Computed values

| Crystal | Space group | Case | Functional | Remark | Result |
|---|---|---|---|---|---|
| Mg6Pd5Sb | Immm, orthorhombic | - | r2SCAN meta-GGA | - | formation energy relative to the convex hull 66 meV/atom; atomisation energy per atom 3.39 eV/atom; N(EF) 0.29 per eV per atom; bare Sommerfeld coefficient 8.0 mJ/(mol K²); density ρ 6.58 g/cc; ΔHf (incl. SOC) -0.614 eV/atom |
| ZrHfCrSe | Amm2, orthorhombic | 1:1 superlattice | PBEsol+DMFT | doubtful: the result may owe much to the strain of another method's geometry | Sommerfeld coefficient γ 12.452 mJ/(mol K²) |
| VRh6Zn5 | Cmmm, orthorhombic | - | r2SCAN meta-GGA | - | formation energy relative to the convex hull 0.0 meV/atom; atomisation energy per atom 4.23 eV/atom; N(EF) 0.44 per eV per atom; bare Sommerfeld coefficient 12.4 mJ/(mol K²); density ρ 10.37 g/cc |
| Ca6InGa | I4/mmm, tetragonal | - | r2SCAN meta-GGA | - | formation energy relative to the convex hull 84 meV/atom; atomisation energy per atom 2.49 eV/atom; N(EF) 0.80 per eV per atom; bare Sommerfeld coefficient 15.12 mJ/(mol K²); density ρ 2.55 g/cc |
| Bi2NiPtO8 | P2/m | - | r2SCAN+U | - | formation energy relative to the convex hull 63 meV/atom; N(EF) 0.02 per eV per atom; bare Sommerfeld coefficient 0.6 mJ/(mol K²); density ρ 9.13 g/cc; ΔHf (incl. SOC) -0.891 eV/atom |
| Ti2OH | R-3m | - | a learned potential, quasi-harmonic to first order, at constant pressure, without any electrons' part, on a structure that the potential relaxed and DFT didn't | - | constant-pressure heat capacity at 300 K from a machine-learning potential 68.4 J/(mol K) |
| Sr2CaPd4As3 | P-4m2, tetragonal | - | r2SCAN meta-GGA | - | formation energy relative to the convex hull 108 meV/atom; atomisation energy per atom 3.96 eV/atom; N(EF) 0.46 per eV per atom; bare Sommerfeld coefficient 10.9 mJ/(mol K²); density ρ 6.82 g/cc |
| BaBi2F11 | Ibam | - | r2SCAN meta-GGA | - | atomisation energy per atom 3.69 eV/atom; N(EF) 0.25 per eV per atom; bare Sommerfeld coefficient 8.1 mJ/(mol K²); density ρ 4.88 g/cc; ΔHf (incl. SOC) -2.452 eV/atom |
| TaRu5Al4 | P4/mmm | - | PBEsol+DMFT | - | Sommerfeld coefficient γ 17.40 mJ/(mol K²) |
| Zr3Ag4Zn2 | Cccm, orthorhombic | temperature: 300 | PET-OMAD, anharmonic (SCPH), at 300 K, on a structure that the potential relaxed and DFT didn't | - | mean atomic volume at 300 K by SCPH with a machine-learned force field (MLFF) 17.69 Å3/atom; vibrational entropy at 300 K by SCPH in a learned potential 340.2 J/(mol K) |
| ErZrSbO5 | Pbcn, orthorhombic | - | PET-OMat, harmonic, on a structure that the potential relaxed and DFT didn't | - | ω_upper/ω_lower of the lowest phonon gap (MLIP, 1 if none) 1; ZPE (MLIP) 59.0 meV/atom; MLIP vibrational entropy S_vib at 298 K 182.4 J/(mol K) |
| BaAg2TeSe4 | I222, orthorhombic | - | r2SCAN+rVV10 | - | formation energy relative to the convex hull 126 meV/atom; atomisation energy per atom 3.30 eV/atom; N(EF) 0.015 per eV per atom; bare Sommerfeld coefficient 0.32 mJ/(mol K²); density ρ 5.83 g/cc; ΔHf (incl. SOC) -0.562 eV/atom |
| AgZn2 | Cm | - | r2SCAN meta-GGA | - | formation energy relative to the convex hull 18 meV/atom; atomisation energy per atom 1.97 eV/atom; N(EF) 0.23 per eV per atom; bare Sommerfeld coefficient 1.62 mJ/(mol K²); density ρ 8.71 g/cc |
| BaAuSn | Imm2 | - | r2SCAN meta-GGA | - | formation energy relative to the convex hull 0.0 meV/atom; atomisation energy per atom 3.71 eV/atom; N(EF) 0.27 per eV per atom; bare Sommerfeld coefficient 1.92 mJ/(mol K²); density ρ 8.53 g/cc; ΔHf (incl. SOC) -0.810 eV/atom |
| Mg3AgIn2 | P4/mmm | - | r2SCAN meta-GGA | - | formation energy relative to the convex hull 18 meV/atom; atomisation energy per atom 2.28 eV/atom; N(EF) 0.36 per eV per atom; bare Sommerfeld coefficient 5.10 mJ/(mol K²); density ρ 5.37 g/cc |
| CrNi5 | P4/mmm, tetragonal | - | PBEsol+DMFT | - | Sommerfeld coefficient γ 56.832 mJ/(mol K²) |
| Mn8CoNiPt6 | Ama2, orthorhombic | - | a learned potential, harmonic, at constant volume, on a structure that the potential relaxed and DFT didn't | - | harmonic heat capacity at 298 K by a learned potential 376 J/(mol K) |
| Y6MnSi2S14 | P3, trigonal | - | r2SCAN meta-GGA | - | heat capacity at 50 K and constant volume 110 J/(mol K); heat capacity at 100 K and constant volume 288 J/(mol K); heat capacity at 200 K and constant volume 453 J/(mol K); heat capacity at 298 K and constant volume 511 J/(mol K); heat capacity at 600 K and constant volume 557 J/(mol K); heat capacity at 1000 K and constant volume 568 J/(mol K) |
| Y3MgIr2PdZn2 | Amm2, orthorhombic | - | r2SCAN meta-GGA | - | formation energy relative to the convex hull 0.0 meV/atom; atomisation energy per atom 4.68 eV/atom; N(EF) 0.63 per eV per atom; bare Sommerfeld coefficient 13.41 mJ/(mol K²); density ρ 8.60 g/cc; ΔHf (incl. SOC) -0.732 eV/atom |
| Y7RuS5 | Cmc2_1, orthorhombic | - | r2SCAN meta-GGA | - | formation energy relative to the convex hull 4 meV/atom; atomisation energy per atom 5.66 eV/atom; N(EF) 0.43 per eV per atom; bare Sommerfeld coefficient 13.1 mJ/(mol K²); density ρ 5.01 g/cc |
| V2Ni5Pd | I4/mmm, tetragonal | - | PBEsol+DMFT | - | Sommerfeld coefficient γ 98.72 mJ/(mol K²) |
| EuPt4Ag | F-43m, cubic | - | r2SCAN meta-GGA | - | formation energy relative to the convex hull 0.0 meV/atom; atomisation energy per atom 5.27 eV/atom; N(EF) 0.94 per eV per atom; bare Sommerfeld coefficient 13.26 mJ/(mol K²); density ρ 15.83 g/cc; ΔHf (incl. SOC) -0.626 eV/atom |
| Y2Ag2Se3S | Cm | - | r2SCAN meta-GGA | - | phonon entropy at 50 K 52.8 J/(mol K); phonon entropy at 100 K 133.6 J/(mol K); phonon entropy at 200 K 249.6 J/(mol K); phonon entropy at 298 K 324.8 J/(mol K); phonon entropy at 600 K 461.6 J/(mol K); phonon entropy at 1000 K 562.4 J/(mol K) |
| CdInPS | R3m, rhombohedral | - | r2SCAN+rVV10 | - | equilibrium volume at 300 K 25.44 Å3/atom; mass density at 300 K 4.74 g/cc; bulk modulus without zero-point or thermal effects 66 GPa; bulk modulus (0 K) 66 GPa; bulk modulus (300 K) 65 GPa; isobaric heat capacity at 300 K 91.6 J/(mol K) |
| Ag3AsSe4 | I-42m, tetragonal | - | r2SCAN+rVV10 | - | formation energy relative to the convex hull 58 meV/atom; atomisation energy per atom 2.99 eV/atom; N(EF) 0.003 per eV per atom; bare Sommerfeld coefficient 0.056 mJ/(mol K²); density ρ 5.78 g/cc |
| SrHf(BO3)2 | R-3, rhombohedral | - | r2SCAN meta-GGA | - | heat capacity at 50 K and constant volume 31 J/(mol K); heat capacity at 100 K and constant volume 74 J/(mol K); heat capacity at 200 K and constant volume 129 J/(mol K); heat capacity at 298 K and constant volume 162 J/(mol K); heat capacity at 600 K and constant volume 212 J/(mol K); heat capacity at 1000 K and constant volume 234 J/(mol K) |
| Co3Si | P63/mmc | +3% uniaxial strain along [1-100] | PBEsol+DMFT | - | Sommerfeld coefficient γ 20.844 mJ/(mol K²) |
| CoGaSe3 | Cmc2_1, orthorhombic | - | PET-MAD, harmonic, at constant volume, on a structure that the potential relaxed and DFT didn't | - | harmonic heat capacity at 298 K by a learned potential 116.0 J/(mol K) |
| GaVO4 | P2/c | - | r2SCAN, quasi-harmonic to first order, at constant pressure, with the electrons' part, if any | - | heat capacity at constant pressure at 300 K (r2SCAN) 107.4 J/(mol K) |
| Sc2NbAlB8 | P6/mmm, hexagonal | - | r2SCAN meta-GGA | - | formation energy relative to the convex hull 44 meV/atom; atomisation energy per atom 6.34 eV/atom; N(EF) 0.18 per eV per atom; bare Sommerfeld coefficient 5.0 mJ/(mol K²); density ρ 4.38 g/cc |
| LaZrSb3 | Pbcm, orthorhombic | - | r2SCAN+rVV10 | - | formation energy relative to the convex hull 76 meV/atom; atomisation energy per atom 4.66 eV/atom; N(EF) 0.42 per eV per atom; bare Sommerfeld coefficient 4.95 mJ/(mol K²); density ρ 7.01 g/cc; ΔHf (incl. SOC) -0.941 eV/atom |
| Hf5ZnSb3 | P6_3/mcm, hexagonal | - | a learned potential, harmonic, on a structure that the potential relaxed and DFT didn't | - | ω_upper/ω_lower of the lowest phonon gap (MLIP, 1 if none) 1; ZPE (MLIP) 25.0 meV/atom; MLIP vibrational entropy S_vib at 298 K 342.0 J/(mol K) |